Simulation summary

formula  symmetry  method  remark  result
KNaSe  Pnma  DFT-r2SCAN  -  cell volume (12 atoms) 335.5 Å³
cesium metaniobate  R3m  WC  -  unit cell volume (hexagonal axes) 223.0 Å³; number of formula units Z 3
Sr3VO6  Cmc21  DFT-r2SCAN  -  cell volume (Z = 4) 666.8 Å³
Ca2 Ni1 O6 Re1  P2<sub>1</sub>/c  DFT-r2SCAN  -  unit-cell volume 226.8 Å³; number of atoms in the cell 20
ordered In<sub>0.75</sub>Ga<sub>0.25</sub>P<sub>0.75</sub>As<sub>0.25</sub>  R3m  GFN1-xTB (tight binding)  -  cell volume V (hexagonal axes) 613.9 Å³; number of atoms in the cell 24
Au1 Cd1 Zr1  Pnma  DFT-r2SCAN  -  unit cell volume (12 atoms) 241.9 Å³
Cs1 O6 Os1 W1  Imma  r2SCAN+U  -  volume of the conventional unit cell 541.4 Å³; number of atoms in the cell 36
Ti2MoPd  P4/mmm  DFT-r2SCAN  -  cell volume (4 atoms) 62.49 Å³
Al3 Co2 Pd1  P4/mmm  AM05  -  conventional cell volume 73.17 Å³; number of formula units Z 1; volume per atom 12.20 Å³
Cs2SiCl5Br  I4mm  SCAN  -  unit cell volume 547.8 Å³; number of formula units Z 2
Co2 Mo1 Ti1  I4/mmm  DFT-PBEsol  -  volume of the unit cell (8 atoms) 99.79 Å³
Al1 Ga1 Mg1  I4mm  HSE12s  -  cell volume V (Z = 2) 110.4 Å³; volume per atom 18.39 Å³
Hg3 S2 Se1  C2  vdW-DF-cx  -  cell volume 289.4 Å³; number of formula units Z 2
ordered PbS<sub>0.2</sub>Se<sub>0.2</sub>Te<sub>0.6</sub>  I4mm  BLYP  -  volume of the conventional unit cell 740.0 Å³; number of atoms in the cell 20; volume per atom 37.00 Å³
Cd4Se3S  Pmn21  r2SCAN+rVV10  -  unit cell volume 440.3 Å³; number of formula units Z 2
Au1 O4 Sb1  C2/c  PET-OMAD-S (machine-learned potential)  -  unit cell volume (Z = 4) 397.4 Å³; volume per atom 16.56 Å³
Co1 Ir2 Ni1  I-4m2  r2SCAN+rVV10  doubtful: a missing or small moment may come from starting with too little spin, or none  cell volume V (Z = 2) 97.34 Å³; volume per atom 12.17 Å³
Cu1 Fr1 Se3 U1  Cmcm  r2SCAN+rVV10  -  volume of the unit cell 712.6 Å³; number of atoms in the cell 24; volume per atom 29.69 Å³
tetragonal rutile tin(IV) oxide  -  r2SCAN+rVV10  -  unit-cell volume 72.00 Å³; number of formula units Z 2
Li2 S1 Te3 Tl2  C2  DFT-PBEsol  -  conventional cell volume 486.6 Å³; number of formula units Z 2; volume per atom 30.41 Å³
V3 W2  Fmmm  HSEsol  -  unit cell volume 275.0 Å³; number of atoms in the cell 20; volume per atom 13.75 Å³
Co3 Cr1 Hf2  R-3m  DFT-r2SCAN  -  cell volume V (hexagonal axes, Z = 3) 255.1 Å³; volume per atom 14.17 Å³
Co5 Cu4  I4/mmm  PET-OMat-S (machine-learned potential)  -  cell volume (18 atoms) 203.4 Å³
C6 Mn20 V3  I4/mmm  DFT-r2SCAN  -  unit cell volume 613.1 Å³; number of formula units Z 2; volume per atom 10.57 Å³